Computed values

Calculations on Cs₃F₂I in P3̄m1 with SevenNet-0+D3(BJ) (machine-learned potential) yield an energy of formation of -2.38 eV per atom.
With r²SCAN, we obtain for intermetallic CaHfZn₂ in P4/mmm a field gradient Vzz (Ca) of -2.42 ×10²¹ V/m², a field gradient's asymmetry (Ca) of 0.00, a quadrupole coupling size (Ca) of 2.39 MHz, a highest NQR line (Ca) of 0.512 MHz, a field gradient Vzz (Hf) of 21.8 ×10²¹ V/m² and a field gradient's asymmetry (Hf) of 0.00.
Calculations on the titanium vanadium gold nitride TiV₂AuN in P4/mmm with r²SCAN yield a resistivity times mean free path along worst axis of 23.0 ×10⁻¹⁶ Ω m².
With GGA-PBEsol, we obtain for the scandium niobium gallium carbide Sc₂NbGaC in P4/mmm (remark: without LO-TO splitting) a top optical phonon of 655 cm⁻¹.
With r²SCAN, we obtain for intermetallic BaPb in Cmcm a states at Fermi level with spin-orbit coupling of 0.30 per eV per atom.
With HSE, we obtain for B11 TiCu (under biaxial strain of -3% in the (110) plane) a lowest optical phonon at the zone centre (negative if imaginary) of 175.4 cm⁻¹.
With r²SCAN, we obtain for Ba₂GeIr₃O₁₂ in R3̄m a mean Bader charge (Ba) of 1.70 e, a mean Bader charge (Ge) of 2.60 e, a mean Bader charge (Ir) of 2.17 e and a mean Bader charge (O) of -1.04 e.
With GGA-PBEsol, we obtain for CsCl-type RuSi in Pm3̄m a Poisson's ratio (Hill average) of 0.306, a longitudinal speed of sound in a polycrystal of 7.157 km/s, a transverse speed of sound in a polycrystal of 3.784 km/s and an elastic Debye temperature of 545.2 K.
With r2SCAN+rVV10 with HSE06 band edges, we obtain for the point defect As_In in CuPt-ordered In₂AsP (3a position (0, 0, 0), optimal growth conditions for forming this defect) (remark: further charges may be stable) a formation energy with Fermi level at valence band top (charge +2) of 0.36 eV, a formation energy with Fermi level at valence band top (charge +1) of 0.81 eV and a formation energy with Fermi level at valence band top (charge 0) of 1.58 eV.
With HSEsol, we obtain for Y3Pd2In3 in P-62m (-1.6% biaxial strain in the (0001) plane) a theoretical band gap of 0.00 eV.
Calculations on the cesium aluminum thorium telluride CsAlThTe₄ in P2₁/m with r2SCAN+rVV10 yield a nearest neighbours (Al–Te) of 2.57 Å, a nearest neighbours (Th–Te) of 3.12 Å and a nearest neighbours (Cs–Te) of 3.66 Å.
With r2SCAN+U, we obtain for the magnesium nickel tantalum oxide Mg₂NiTa₂O₈ in C2/c a site moments (Ni) of 1.72 μB.